When BaCaCuGa [Amm2] is calculated with DFT-r2SCAN, the share of sunlight that a flat surface absorbs is 41 %, the plasmonic quality −ε1/ε2 at 555 nm is 0.35, the reflectance at 555 nm is 50 %, the transmittance of daylight through a film 10 nm thick is 43 %, the contrast of the reflectance between polarisations at 555 nm is 10 points and the ratio of the second-greatest to the greatest of the three principal plasma energies is 0.79.
We ran r2SCAN+U on Cs2FeO(SO4)F [P2_1/m] and found that its volume is 18.1 Å³/atom.